Simulation summary

wurtzite-stannite CdCu2SiSe4, (110)-oriented surface, CdSe-terminated, with CuSe beneath / r2SCAN / out-of-plane displacement of outer cadmium atoms (positive away from the slab centre): -0.75 Å / out-of-plane displacement of outer selenium atoms (positive away from the slab centre): 0.06 Å